tetragonal Y5Pt3 in I4/mcm, no. 140 / DFT-r2SCAN / crystallographic density Dx: 8.80 g/cm3 / cohesive energy (E_coh): 5.75 eV per atom / DOS(EF): 1.021 per eV per atom
cubic BeTe in F-43m, no. 216 / DFT-HSE06 / calculated electronic band gap: 2.7 eV; vs experimental value: band gap 2.8 eV (zinc blende, 300 K, indirect, optical reflection)